r2SCAN+rVV10 predicts that Rb2CrBr4 (space group P21/c) has a density of 3.77 g/cm³, an energy above competing phases of 40 meV/atom and a cohesive energy of 3.17 eV/atom.

DFT-r2SCAN predicts that FeTc3O12 (space group R-3c) has a density of 3.11 g/cm³, an energy above competing phases of -31 meV/atom and a cohesive energy of 5.06 eV/atom.

DFT-r2SCAN gives Rb2K(TeO3)F (space group Cm) a density of 3.91 g/cm³, an energy above competing phases of 4 meV/atom and a cohesive energy of 3.69 eV/atom.

r2SCAN+U+rVV10 predicts that Mn2SnBr6 (space group Pnnm) has a density of 4.52 g/cm³ and an energy above competing phases of 57 meV/atom.

rev-vdW-DF2 predicts that 3R-tantalum disulfide (space group R3m) has a density of 7.01 g/cm³ and a states at Fermi level of 0.79 per eV per atom. When TaS2 (phase not stated) is measured, the density is 6.86 g/cm³.

DFT-r2SCAN gives BaPtC3 (space group P-3m1) a density of 7.06 g/cm³, an energy above competing phases of 178 meV/atom, a cohesive energy of 6.32 eV/atom and a states at Fermi level of 0.23 per eV per atom.

r2SCAN+rVV10 predicts that LiTiP2Se6 (space group C2) has a density of 4.20 g/cm³ and a cohesive energy of 3.66 eV/atom.

DFT-r2SCAN predicts that MoAg4Zn5 (space group P4/mmm) has a density of 9.27 g/cm³, an energy above competing phases of 68 meV/atom, a cohesive energy of 2.43 eV/atom and a states at Fermi level of 0.27 per eV per atom.

DFT-PBE predicts that Sr2Bi3 (space group Pnna) has a density of 7.36 g/cm³, an energy above competing phases of -12 meV/atom, a cohesive energy of 2.87 eV/atom and a states at Fermi level of 0.31 per eV per atom.

r2SCAN+rVV10 gives tungsten oxytrichloride (space group P42nm) a density of 4.70 g/cm³, an energy above competing phases of -14 meV/atom and a cohesive energy of 4.52 eV/atom.

DFT-r2SCAN gives Sr2Fe3O6I (space group Fmm2) a density of 4.06 g/cm³, an energy above competing phases of 28 meV/atom and a cohesive energy of 5.10 eV/atom.

r2SCAN+rVV10 predicts that UO2Cl (space group P21/m) has a density of 7.71 g/cm³ and a cohesive energy of 6.31 eV/atom.

DFT-r2SCAN predicts that scheelite-type PbWO4 (space group I41/a) has a density of 8.36 g/cm³ and a cohesive energy of 5.78 eV/atom. In the lab, it shows a density of 8.46 g/cm³ (given as specific gravity).

DFT-r2SCAN gives Zn3H2Cl4 (space group Fdd2) a density of 2.54 g/cm³, an energy above competing phases of 26 meV/atom and a cohesive energy of 2.48 eV/atom.

r2SCAN+rVV10 predicts that Bi2GaTe2Br5 (space group P-1) has a density of 5.80 g/cm³, an energy above competing phases of 10 meV/atom and a cohesive energy of 2.74 eV/atom.

DFT-r2SCAN predicts that Li3NHBr (space group R3m) has a density of 2.62 g/cm³, an energy above competing phases of 31 meV/atom and a cohesive energy of 3.14 eV/atom.